Simulation summary

| Compound | Symmetry | Functional | Remark | Energy of mixing from La2Rh5B4 and Lu2Rh5B4 in the Fmmm structure [meV/atom] |
|---|---|---|---|---|
| LaLuRh5B4 | Fmm2 | WC | doubtful: it includes the strain energy of another functional's geometry | 15.19 |